amorphous SiO₂/largely crystalline HfO₂ with a mixed oxide layer of 75% Zr and 25% Pm by DFT-r2SCAN (remark: a learned potential made the glass) -> threshold shift -0.224 V, added thickness 2.626 Å, energy per cation from its crystalline oxide 0.169 eV
amorphous SiO₂/largely crystalline HfO₂ with a mixed oxide layer of 75% Ce and 25% Ac by DFT-r2SCAN (remark: a learned potential made the glass) -> threshold shift -0.595 V, added thickness 3.074 Å, energy per cation from its crystalline oxide 0.249 eV